First-principles data

With PBEsol+DMFT, we obtain for CaRu2GeAs [I4mm] (+0.5% biaxial strain in the (100) plane) an electronic heat capacity coefficient γ of 7.375 mJ/(mol K²).
With PBEsol+DMFT, we obtain for D019 trititanium aluminide (Ti3Al) (-1% biaxial strain in the (11-20) plane) an electronic heat capacity coefficient γ of 7.380 mJ/(mol K²).
With PBEsol+DMFT, we obtain for Ti2Sn [I4/mmm] an electronic heat capacity coefficient γ of 9.672 mJ/(mol K²).
With PBEsol+DMFT, we obtain for Hf8NiCo3 [P4/mmm] (+2.25% biaxial strain in the (001) plane, other dimensions held) an electronic heat capacity coefficient γ of 56.29 mJ/(mol K²).
Calculations on Ir3Co [I4/mmm] (+2% uniaxial strain along [001], other dimensions held) with PBEsol+DMFT yield an electronic heat capacity coefficient γ of 16.044 mJ/(mol K²).
With PBEsol+DMFT, we obtain for Fe6Ga2N [P4/mmm] (+2.4% biaxial strain in the (001) plane) an electronic heat capacity coefficient γ of 167.04 mJ/(mol K²).
With PBEsol+DMFT, we obtain for WCr3(110) [Fm-3m] (6.2 Å film) an electronic heat capacity coefficient γ of 14.772 mJ/(mol K²).
Calculations on Ru5Ge [P2/m] (+2% uniaxial strain along [010], other dimensions held) with PBEsol+DMFT yield an electronic heat capacity coefficient γ of 18.426 mJ/(mol K²).
With PBEsol+DMFT, we obtain for NiAgCu6 [Pmm2] (+2% biaxial strain in the (010) plane, other dimensions held) an electronic heat capacity coefficient γ of 10.808 mJ/(mol K²).
Calculations on Co2Al5(11-20) [R-3m] (5.5 Å film) with PBEsol+DMFT yield an electronic heat capacity coefficient γ of 41.608 mJ/(mol K²).
With PBEsol+DMFT, we obtain for VSiW [I4mm] an electronic heat capacity coefficient γ of 6.957 mJ/(mol K²).
Calculations on Ti2CSn [Ama2] with PBEsol+DMFT yield an electronic heat capacity coefficient γ of 9.432 mJ/(mol K²).
Calculations on ZrNi2Zn3 [P6/mmm] with PBEsol+DMFT yield an electronic heat capacity coefficient γ of 13.212 mJ/(mol K²).
Calculations on ZrTaTi2Ge2 [P4mm] with PBEsol+DMFT yield an electronic heat capacity coefficient γ of 13.878 mJ/(mol K²).
Calculations on TaNi2Al [Fm-3m] with PBEsol+DMFT yield an electronic heat capacity coefficient γ of 5.524 mJ/(mol K²). In experiments on TaNi2Al (Fm-3m), the Sommerfeld coefficient is 10.008 mJ/(mol K²) (Heusler).
With PBEsol+DMFT, we obtain for Ni2S [Cmcm] an electronic heat capacity coefficient γ of 11.955 mJ/(mol K²).